Calculated properties

With r²SCAN, we obtain for Ga2FeZr6 (space group P-62m, no. 189) a states at the Fermi level of 0.96 per eV per atom.
With r²SCAN, we obtain for Zr3Pd2In3 (space group P-62m) a states at the Fermi level of 0.70 per eV per atom.